crystal	symmetry	system	theory	remark	result
orthorhombic LaY2Mg3Ir2Pd	Amm2	Mössbauer hyperfine parameters of 193Ir	DFT-r2SCAN	-	δ_IS (Ir, rel. to Ir metal) 2.23 mm/s
cubic cadmium selenide (110) covered by LiGa(110), coincidence cell 2	-	-	r²SCAN+rVV10 with HSE06 band edges	this method failed a lab check: a barrier's change between two metals on one substrate	electron injection barrier -0.414 eV; hole injection barrier 1.80 eV